First-principles data

Q: What does LDA give for rock-salt InN [No. 225]?
A: The unit cell volume is 98.13 Å³ and the number of formula units Z is 4.

Task: estimate the r2SCAN result for NdMgCu4 [No. 216].
Answer: unit cell volume 384.0 Å³ and number of formula units Z 4

Q: What does r2SCAN give for SrMg [No. 221]?
A: The unit cell volume (Z = 1) is 73.94 Å³.

Task: estimate the PBEsol result for CuHg2GaSe4 [No. 82].
Answer: unit cell volume (Z = 2) 397.8 Å³ and volume per atom 24.86 Å³

Task: estimate the PBEsol+U result for ZrTi3O8 [No. 21].
Answer: unit cell volume 291.4 Å³ and number of formula units Z 2

Q: What does MACE-MPA-0 (machine-learned potential) give for CaBaTi2O6 [No. 123]?
A: The unit cell volume (10 atoms) is 124.2 Å³ and the volume per atom is 12.42 Å³.

Task: estimate the r2SCAN result for AlB2-type YB2.
Answer: unit cell volume (3 atoms) 36.44 Å³

Q: What does PBE give for MgGeN2 [No. 156]?
A: The unit cell volume (4 atoms) is 49.25 Å³.

Q: What does vdW-DF3-opt2 give for Mn3Si [Fm-3m]?
A: The unit cell volume (16 atoms) is 173.9 Å³.

Q: What does r2SCAN give for La2Pd9Sn4 [No. 164]?
A: The unit cell volume is 299.8 Å³ and the number of atoms in the cell is 15.

Task: estimate the r2SCAN+rVV10 result for Ti2SeS3 [R-3m].
Answer: unit cell volume (hexagonal axes) 743.0 Å³ and number of formula units Z 6

Q: What does PBEsol give for AgCl [No. 186]?
A: The unit cell volume (Z = 2) is 101.7 Å³ and the volume per atom is 25.43 Å³.

Task: estimate the r2SCAN result for Pd2PtIn3 [No. 164].
Answer: unit cell volume (Z = 1) 105.5 Å³

Task: estimate the PBEsol result for Pd6Si2Ge [No. 174].
Answer: unit cell volume 127.7 Å³ and number of atoms in the cell 9

Q: What does CHGNet 0.3.0 (machine-learned potential) give for Ba2CaMnO6 [No. 225]?
A: The unit cell volume is 603.2 Å³, the number of atoms in the cell is 40 and the volume per atom is 15.08 Å³.

Q: What does PBE+D3(BJ) give for ScB5N6 [No. 187]?
A: The unit cell volume is 122.2 Å³, the number of atoms in the cell is 12 and the volume per atom is 10.18 Å³.

Q: What does r2SCAN+rVV10 give for Y2Se3 [No. 62]?
A: The unit cell volume is 487.4 Å³, the number of formula units Z is 4 and the volume per atom is 24.37 Å³.

Task: estimate the r2SCAN result for Bi2Te3 [No. 11].
Answer: unit cell volume 377.4 Å³ and number of formula units Z 2

Task: estimate the r2SCAN result for Ca6PtAg [No. 38].
Answer: unit cell volume 518.8 Å³, number of atoms in the cell 16 and volume per atom 32.43 Å³

Q: What does HSE06 give for Al6N4AsP [No. 8]?
A: The unit cell volume is 315.5 Å³ and the number of atoms in the cell is 24.

Task: estimate the r2SCAN+U result for TlCo2O4 [No. 10].
Answer: unit cell volume 90.51 Å³ and number of formula units Z 1

Task: estimate the r2SCAN result for MgRuSbO6 [No. 102].
Answer: unit cell volume (18 atoms) 197.6 Å³

Task: estimate the HSE06 result for KInSbH [No. 160].
Answer: unit cell volume (hexagonal axes, 12 atoms) 353.4 Å³

Task: estimate the r2SCAN result for Zr5Pb3 [No. 193].
Answer: unit cell volume 377.8 Å³, number of atoms in the cell 16 and volume per atom 23.61 Å³